Calculated properties

crystal & space group & functional & result \\
\hline
Cs₆Au₂IBr₃ & C2/m & r²SCAN+rVV10 & average Bader charge of Cs 0.81 e; average Bader charge of Au -0.79 e; average Bader charge of I -0.80 e; average Bader charge of Br -0.83 e \\
Zr2PdCu & P4/mmm & DFT-r2SCAN & average Bader charge of Zr 1.39 e; average Bader charge of Pd -1.68 e; average Bader charge of Cu -1.11 e \\
Zr₇Pd₃ & P6₃mc & DFT-r2SCAN & average Bader charge of Zr 0.93 e; average Bader charge of Pd -2.17 e \\
C₅H₆N₂O₅ & P1̄ & r²SCAN+rVV10 & average Bader charge of C 1.15 e; average Bader charge of H 0.53 e; average Bader charge of O -1.25 e; average Bader charge of N -1.34 e \\
LiCeF₄ & I4₁/a & r²SCAN+U & average Bader charge of Li 0.92 e; average Bader charge of Ce 2.37 e; average Bader charge of F -0.82 e \\
Sc₂MnPd & P4/mmm & DFT-r2SCAN & average Bader charge of Sc 1.45 e; average Bader charge of Mn -1.14 e; average Bader charge of Pd -1.76 e \\
KMnF₃ (potassium manganese fluoride) & Pnma & r²SCAN+U & average Bader charge of K 0.90 e; average Bader charge of Mn 1.64 e; average Bader charge of F -0.85 e \\
Y₆ScPd₃ & Cmc2₁ & DFT-r2SCAN & average Bader charge of Y 1.27 e; average Bader charge of Sc 0.46 e; average Bader charge of Pd -2.70 e \\
ScPa3N6 & Cmc21 & DFT-r2SCAN & average Bader charge of Sc 1.87 e; average Bader charge of Pa 2.59 e; average Bader charge of N -1.61 e \\
NiInSe₂ & Cc & DFT-r2SCAN & average Bader charge of Ni 0.43 e; average Bader charge of In 1.04 e; average Bader charge of Se -0.73 e \\
Sr₂Ni₃RhSb₄ & P4̄m2 & DFT-r2SCAN & average Bader charge of Sr 1.40 e; average Bader charge of Ni -0.34 e; average Bader charge of Rh -0.72 e; average Bader charge of Sb -0.26 e \\
ordered LaIn₀.₅Ga₁.₅ & Fmmm & DFT-r2SCAN & average Bader charge of La 1.46 e; average Bader charge of In -0.75 e; average Bader charge of Ga -0.73 e \\
Y2AgF7 & R-3m & DFT-r2SCAN & average Bader charge of Ag 0.81 e; average Bader charge of Y 2.42 e; average Bader charge of F -0.81 e \\
Cu₃Si (tricopper silicide) & P6₃/mmc & DFT-r2SCAN & average Bader charge of Cu -0.02 e; average Bader charge of Si 0.06 e \\
Pt₃AuBi₈ & R3̄ & r²SCAN+rVV10 & average Bader charge of Pt -0.85 e; average Bader charge of Au -0.68 e; average Bader charge of Bi 0.41 e \\
SrPd₂Bi & R3̄m & r²SCAN+rVV10 & average Bader charge of Sr 1.42 e; average Bader charge of Pd -0.63 e; average Bader charge of Bi -0.16 e \\